Simulation summary

monoclinic barium zinc bismuth antimonide Ba4Zn2Bi3Sb [Cm, no. 8] by GGA-PBEsol -> unit cell volume 728.4 Å³, number of formula units Z 2
orthorhombic CdZnLa2Cs2Te6 [Amm2, no. 38] by GGA-PBEsol -> volume of the conventional unit cell 914.5 Å³, number of formula units Z 2, volume per atom 38.10 Å³
Lu2Pd2ZnGa [P-62m] by r²SCAN -> cell volume V (18 atoms) 333.9 Å³, volume per atom 18.55 Å³
tetragonal WMo2 intermetallic [P4/nmm, no. 129] by GGA-PBEsol -> unit cell volume 92.66 Å³, number of formula units Z 2
K2MgZnAs2 [Ibam] by r²SCAN+rVV10 -> unit cell volume 598.8 Å³, number of formula units Z 4
tetragonal CuAgSeO4 [I-4, no. 82] by MACE-MPA-0 (machine-learned potential) (remark: doubtful: it relaxed to a cell whose proportions differ from the given one's by over 8%) -> volume of the unit cell 219.5 Å³, number of formula units Z 2, volume per atom 15.68 Å³
Rb4HClBr2 [P2/m] by N12-SX -> unit cell volume 296.9 Å³, number of formula units Z 1
tetragonal Ca2Mg intermetallic [I4/mmm, no. 139] by r²SCAN -> cell volume 212.4 Å³, number of formula units Z 2